{"formula": "zinc oxide", "case": "+3.6% biaxial strain parallel to (0001)", "xc": "PBEsol", "lowest optical phonon at the zone centre (negative if imaginary) [cm⁻¹]": 95.38, "mean lattice thermal conductivity at 300 K [W/(m K)]": 40.23, "lattice thermal conductivity across the c axis at 300 K [W/(m K)]": 40.58, "lattice thermal conductivity along the c axis at 300 K [W/(m K)]": 39.55, "mean lattice thermal conductivity at 300 K with a single isotope of each element [W/(m K)]": 43.23, "observed": "unstrained ZnO (P63mc): thermal conductivity 54 W/(m K) (single crystal, along c, 300 K); unstrained ZnO (wurtzite, P63mc): thermal conductivity 60 W/(m K) (300 K), thermal conductivity 60 W/(m K) (in the basal plane)"}
{"formula": "ZrVGe2", "sg": "P4/mmm", "xc": "SevenNet-l3i5 (machine-learned potential)", "lowest optical phonon at the zone centre (negative if imaginary) [cm⁻¹]": -75.95}
{"formula": "δ′-LiAl3", "xc": "LDA", "lowest optical phonon at the zone centre (negative if imaginary) [cm⁻¹]": 219.7}
{"formula": "LiAlSi", "sg": "F-43m", "case": "+2% biaxial strain in the (110) plane, other dimensions held", "xc": "PBEsol+D3(BJ)", "lowest optical phonon at the zone centre (negative if imaginary) [cm⁻¹]": 339.6}